First-principles data

r2SCAN+rVV10 gives Rb₄P₂Se₉ (space group #15) an elastic constant (C11) of 27.8 GPa, an elastic constant (C12) of 12.0 GPa, an elastic constant (C13) of 11.2 GPa, an elastic constant (C22) of 25.1 GPa, an elastic constant (C23) of 8.5 GPa and an elastic constant (C33) of 30.7 GPa.
r2SCAN+U predicts that ZnCrF₆ (space group #148) has an elastic constant (C11) of 60.8 GPa, an elastic constant (C12) of -4.7 GPa, an elastic constant (C13) of 29.4 GPa, an elastic constant (C33) of 102 GPa, an elastic constant (C44) of 45.0 GPa and an elastic constant (C14) of -18.7 GPa.
r2SCAN gives Ca2CoPt3Ge4 (space group P-4m2) an elastic constant (C11) of 157 GPa, an elastic constant (C12) of 70.3 GPa, an elastic constant (C13) of 103 GPa, an elastic constant (C33) of 170 GPa, an elastic constant (C44) of 42.7 GPa and an elastic constant (C66) of 29.4 GPa.
r2SCAN gives Y2Au4Zn5 (space group Fmmm) an elastic constant (C11) of 180 GPa, an elastic constant (C12) of 78.7 GPa, an elastic constant (C13) of 76.2 GPa, an elastic constant (C22) of 166 GPa, an elastic constant (C23) of 71.8 GPa and an elastic constant (C33) of 170 GPa.
r2SCAN predicts that K₂Mo₂O₇ (potassium dimolybdate) (space group #2) has an elastic constant (C11) of 49.1 GPa, an elastic constant (C12) of 21.3 GPa, an elastic constant (C13) of 27.3 GPa, an elastic constant (C22) of 81.7 GPa, an elastic constant (C23) of 14.2 GPa and an elastic constant (C33) of 52.2 GPa.
r2SCAN gives BiTi₄S₈ (space group #5) an elastic constant (C44) of 22.9 GPa, an elastic constant (C55) of 26.2 GPa, an elastic constant (C66) of 44.7 GPa, an elastic constant (C15) of 8.9 GPa, an elastic constant (C25) of -6.9 GPa and an elastic constant (C35) of -0.6 GPa.
r2SCAN+U gives CaNi₂(PO₄)₂ (space group #15) an elastic constant (C44) of 25.5 GPa, an elastic constant (C55) of 38.9 GPa, an elastic constant (C66) of 51.6 GPa, an elastic constant (C15) of 0.9 GPa, an elastic constant (C25) of 11.9 GPa and an elastic constant (C35) of 18.5 GPa.
r2SCAN predicts that Zn₃InGaO₆ (space group #8) has an elastic constant (C44) of 53.7 GPa, an elastic constant (C55) of 51.7 GPa, an elastic constant (C66) of 50.5 GPa, an elastic constant (C15) of 0.5 GPa, an elastic constant (C25) of 3.1 GPa and an elastic constant (C35) of -5.9 GPa.
r2SCAN predicts that CeNiGe (space group #194) has an elastic constant (C11) of 171 GPa, an elastic constant (C12) of 108 GPa, an elastic constant (C13) of 60.9 GPa, an elastic constant (C33) of 111 GPa and an elastic constant (C44) of 44.6 GPa.
r2SCAN predicts that ZnPt(CN)₆ (space group #225) has an elastic constant (C11) of 103 GPa, an elastic constant (C12) of 35.8 GPa and an elastic constant (C44) of 5.8 GPa.
r2SCAN gives La₃NiC₄ (space group #12) an elastic constant (C11) of 223 GPa, an elastic constant (C12) of 48.6 GPa, an elastic constant (C13) of 69.0 GPa, an elastic constant (C22) of 141 GPa, an elastic constant (C23) of 65.0 GPa and an elastic constant (C33) of 114 GPa.
r2SCAN predicts that Hf₂Zr₃Ni₂ (space group #12) has an elastic constant (C46) of -8.8 GPa.
r2SCAN predicts that Sc₄As₃S (space group #65) has an elastic constant (C44) of 53.9 GPa, an elastic constant (C55) of 88.0 GPa and an elastic constant (C66) of 53.7 GPa.
r2SCAN gives AgTeO₄ (space group #14) an elastic constant (C11) of 157 GPa, an elastic constant (C12) of 76.2 GPa, an elastic constant (C13) of 85.0 GPa, an elastic constant (C22) of 209 GPa, an elastic constant (C23) of 122 GPa and an elastic constant (C33) of 330 GPa.
r2SCAN+rVV10 gives RbFeSe2 (space group C2/c) an elastic constant (C44) of 3.4 GPa, an elastic constant (C55) of 16.4 GPa, an elastic constant (C66) of 10.8 GPa, an elastic constant (C15) of -8.2 GPa, an elastic constant (C25) of -1.1 GPa and an elastic constant (C35) of -2.9 GPa.
r2SCAN+rVV10 gives C₁₆H₁₄ClNO₃S (space group #1) an elastic constant (C24) of -2.6 GPa, an elastic constant (C25) of 0.1 GPa, an elastic constant (C26) of -3.0 GPa, an elastic constant (C34) of -0.6 GPa, an elastic constant (C35) of 3.4 GPa and an elastic constant (C36) of -1.6 GPa.